TlIn$_{3}$H$_{4}$S$_{4}$ (#1) by rVV10 → conventional cell volume (Z = 1) 274.4 Å³, volume per atom 22.87 Å³
Pd$_{6}$Te$_{5}$S (#155) by r²SCAN → unit-cell volume (hexagonal axes, 36 atoms) 751.8 Å³